Computed values

Q: What does SevenNet-0 (machine-learned potential) give for potassium sodium hexafluorosilicate (KNaSiF$_{6}$) [P312]?
A: The unit-cell volume (9 atoms) is 143.7 Å³.